## ZnRu4Sc5 (P4/mmm)
r2SCAN results
states at the Fermi level per eV per atom of its element (Sc 3d): 0.51
states at the Fermi level per eV per atom of its element (Ru 4d): 0.42
states at the Fermi level per eV per atom of its element (Zn 3d): 0.015

## Ga2TiZr6 (P-62m)
r2SCAN results
states at the Fermi level per eV per atom of its element (Zr 4d): 0.84
states at the Fermi level per eV per atom of its element (Ti 3d): 0.44
states at the Fermi level per eV per atom of its element (Ga 4s): 0.017
states at the Fermi level per eV per atom of its element (Ga 4p): 0.31

## NiAs-type NiBi (P63/mmc)
r2SCAN results
states at the Fermi level per eV per atom of its element (Ni 3d): 0.73
states at the Fermi level per eV per atom of its element (Bi 6s): 0.068
states at the Fermi level per eV per atom of its element (Bi 6p): 0.39

## Zn2Ni6B (Fm-3m)
r2SCAN results
states at the Fermi level per eV per atom of its element (Ni 3d): 1.13
states at the Fermi level per eV per atom of its element (Zn 3d): 0.017
states at the Fermi level per eV per atom of its element (B 2p): 0.13

## AlIr5Sc4 (P4/mmm)
r2SCAN results
states at the Fermi level per eV per atom of its element (Sc 3d): 0.044
states at the Fermi level per eV per atom of its element (Ir 5d): 0.22
states at the Fermi level per eV per atom of its element (Al 3p): 0.090

## Bi2Y (I4/mcm)
r2SCAN+rVV10 results
states at the Fermi level per eV per atom of its element (Y 4d): 0.27
states at the Fermi level per eV per atom of its element (Bi 6s): 0.028
states at the Fermi level per eV per atom of its element (Bi 6p): 0.41

## PtRhAs (F-43m)
r2SCAN results
states at the Fermi level per eV per atom of its element (Rh 4d): 1.06
states at the Fermi level per eV per atom of its element (Pt 5d): 0.53
states at the Fermi level per eV per atom of its element (As 4s): 0.061
states at the Fermi level per eV per atom of its element (As 4p): 0.44

## CuIrCaGe2 (I-4m2)
r2SCAN results
states at the Fermi level per eV per atom of its element (Ca 3d): 0.31
states at the Fermi level per eV per atom of its element (Ir 5d): 0.60
states at the Fermi level per eV per atom of its element (Cu 3d): 0.15
states at the Fermi level per eV per atom of its element (Ge 4s): 0.043
states at the Fermi level per eV per atom of its element (Ge 4p): 0.34

## ordered Pt2Sn0.5Si0.5 (R-3m)
r2SCAN results
states at the Fermi level per eV per atom of its element (Pt 5d): 0.11
states at the Fermi level per eV per atom of its element (Sn 5s): 0.039
states at the Fermi level per eV per atom of its element (Sn 5p): 0.21
states at the Fermi level per eV per atom of its element (Si 3p): 0.16

## ScLaAs (P4/nmm)
r2SCAN+rVV10 results
states at the Fermi level per eV per atom of its element (La 5d): 0.32
states at the Fermi level per eV per atom of its element (La 4f): 0.066
states at the Fermi level per eV per atom of its element (Sc 3d): 0.76
states at the Fermi level per eV per atom of its element (As 4s): 0.011
states at the Fermi level per eV per atom of its element (As 4p): 0.066

## Ru2Pu (Fd-3m)
r2SCAN results
states at the Fermi level per eV per atom of its element (Pu 6d): 0.25
states at the Fermi level per eV per atom of its element (Pu 5f): 2.80
states at the Fermi level per eV per atom of its element (Ru 4d): 0.58

## Ti3Hf2Si4 (P2_1/c)
r2SCAN results
states at the Fermi level per eV per atom of its element (Hf 5d): 0.63
states at the Fermi level per eV per atom of its element (Ti 3d): 0.93
states at the Fermi level per eV per atom of its element (Si 3p): 0.091

## Rh2Pd3Pt3 (Pmmm)
r2SCAN results
states at the Fermi level per eV per atom of its element (Rh 4d): 1.79
states at the Fermi level per eV per atom of its element (Pd 4d): 0.99
states at the Fermi level per eV per atom of its element (Pt 5d): 1.18

## Zr4CSe5 (C2/m)
r2SCAN results
states at the Fermi level per eV per atom of its element (Zr 4d): 0.63
states at the Fermi level per eV per atom of its element (C 2p): 0.052
states at the Fermi level per eV per atom of its element (Se 4p): 0.16

## Ga3ZnSb4 (I-42m)
r2SCAN+rVV10 results
states at the Fermi level per eV per atom of its element (Zn 3d): 0.023
states at the Fermi level per eV per atom of its element (Ga 4s): 0.008
states at the Fermi level per eV per atom of its element (Ga 4p): 0.13
states at the Fermi level per eV per atom of its element (Sb 5s): 0.009
states at the Fermi level per eV per atom of its element (Sb 5p): 0.44

## Ag3PdCa6 (P2_1/m)
r2SCAN results
states at the Fermi level per eV per atom of its element (Ca 3d): 0.49
states at the Fermi level per eV per atom of its element (Pd 4d): 0.082
states at the Fermi level per eV per atom of its element (Ag 4d): 0.025